ordered Ag3In0.5Al0.5 (R-3)
functional: MACE-MPA-0 (machine-learned potential)
V/N: 19.0 Å³/atom

Ge3SeTe2 (Pmmn)
functional: HSE06
longest Ge–neighbour distance in the first coordination sphere: 3.204 Å